Calculated properties

When W7Nb [Pm-3] is calculated with PET-OMAD-S (machine-learned potential), the formation energy is 0.1 eV per atom.
In the lab, LiBF4 (orthorhombic) shows a density of 1.967 g/cm³. We ran r2SCAN0 on lithium tetrafluoroborate [I-4, No. 82] and found that its calculated least direct gap is 11.81 eV, its density is 1.73 g/cm³ and its energy above competing phases is 8 meV/atom.
When barium arsenate [R-3m, No. 166] is calculated with r²SCAN, the net magnetic moment is 0.0 μB per atom.
We ran r²SCAN on LaPtAl [P4/nmm] and found that its volume is 22 Å³ per atom.
When Nb6O12I7 [C2/m, No. 12] is calculated with r²SCAN, the density is 4.13 g/cm³, the energy above competing phases is 13 meV/atom and the cohesive energy is 5.36 eV/atom.
When Li5CuS3 [I-4m2, No. 119] is calculated with r²SCAN, the net magnetic moment is 0.0 μB per atom.
We ran VASP (PBEsol with hybrid band edges) on calcium-doped CuScO2 with a dopant concentration of 10^20.7 cm⁻³, annealed at 400 °C after growth at 1100 °C, an anion share of 1, a copper share of 0.5 and a hydrogen partial pressure of 10^0 bar (remark: hydrogen from H2 or its compound with the anion, whichever gives it the lower chemical potential) and found that its acceptor level is 0.256 eV.
We ran r2SCAN+rVV10 on Cs2AgGaCl6 [Fm-3m] and found that its volume is 26 Å³ per atom.
We ran r2SCAN+U on Sr6Ni4Ga2O17 [P-1, No. 2] and found that its net magnetic moment is 0.0 μB per atom.
We ran r²SCAN on Cu2NiSnS5 [R3m, No. 160] and found that its volume is 19 Å³ per atom.
When ScBrF2 [P4/mmm, No. 123] is calculated with r²SCAN, the density is 3.16 g/cm³, the energy above competing phases is 46 meV/atom and the cohesive energy is 5.23 eV/atom.
We ran r2SCAN+D4 on Bi2CdS4 [C2/m, No. 12] and found that its hole mass in the heaviest direction is 3.72 mₑ, its holes' distance to the next band at their edge is 0.25 eV and its complexity factor of the holes is 4.2.
We ran vdW-DF3-opt2 on Zr2NbMoCl2 [P4mm] and found that its density is 6.26 g/cm³ and its states at Fermi level is 0.903 per eV per atom.
We ran a calculation of effective masses (r2SCAN on HSE06's structure, without spin-orbit coupling) on Cs4ZnSbCl3 [Pmn21, No. 31] and found that its hole mass in the lightest direction is 0.12 mₑ, its holes' distance to the next band at their edge is 0.59 eV, its electrons' least distance to the next band, among the states near their edge is 0.22 eV, its holes' least distance to the next band, among the states near their edge is 0.51 eV, its distance from the electrons' edge to the other spin's is 0.00 eV and its distance from the holes' edge to the other spin's is 0.00 eV.
When TiTeSe [P21/m] is calculated with r²SCAN, the net magnetic moment is 0.0 μB per atom.
When Mn2PtO6 [P42/mnm, No. 136] is calculated with r2SCAN+U, the largest atomic moment is 2.53 μB, the magnetisation is 0.00 T and the lead of parallel spins over the best other order is -40 meV per magnetic atom.
We ran HSE on NZP-type RbTi2(PO4)3 and found that its calculated least direct gap is 4.53 eV.
Experiment gives Na2O (Fm-3m) a density of 2.39 g/cm³ (298 K) and a = 5.55 Å (fluorite, X-ray diffraction). When sodium oxide [Fm-3m, No. 225] is calculated with GGA-PBEsol, the density is 2.455 g/cm³, the mean distance to the nearest neighbour is 2.388 Å, the lattice constant a is 5.515 Å and the mean distance from the Na site to its 4 nearest neighbours is 2.388 Å.
When TiGeTe4 [Cmc21, No. 36] is calculated with HSE, the calculated band gap is 0.7 eV.
When RuCuTi2 [P4/mmm, No. 123] is calculated with GGA-PBEsol, the lowest optical phonon at the zone centre (negative if imaginary) is 146.0 cm⁻¹.
When Re2BeSi [Fm-3m, No. 225] is calculated with r²SCAN, the density is 13.92 g/cm³, the cohesive energy is 5.88 eV/atom and the states at Fermi level is 0.84 per eV per atom.
When Ti36Al20N21 [P3m1, No. 156] is calculated with r²SCAN, the lowest plasma frequency of any direction is 0.01 eV, the highest plasma frequency of any direction is 3.87 eV, the resistivity times mean free path is 19.8 10⁻¹⁶ Ω m², the resistivity times mean free path, along the best axis is 13.2 10⁻¹⁶ Ω m², the root-mean-square Fermi velocity is 3.38 10⁵ m/s and the ratio of the middle to the lowest plasma frequency is 12.9.
We ran r2SCAN+rVV10 on a 2D form of carbon [R-3m, No. 166] (2-layer-thick film) and found that its cleavage energy is 0.4 J/m².
When BaAl2ThN4 [P21] is calculated with r2SCAN+rVV10, the formation energy is -1.5 eV per atom.